Calculated properties

We ran r2SCAN meta-GGA on Ta6Co5Cu (Immm) (remark: another spin order may be lower) and found that its net magnetic moment is 9.19 μB per formula unit.